Simulation summary

Formula & Symmetry & Theory & ρ [g/cm^3] & Energy relative to competing phases [meV/atom] & Cohesive energy Ec [eV per atom] \\
\hline
Cl2 K4 S3 & Pnma, orthorhombic & r²SCAN+rVV10 & 2.10 & 23 & 3.26 \\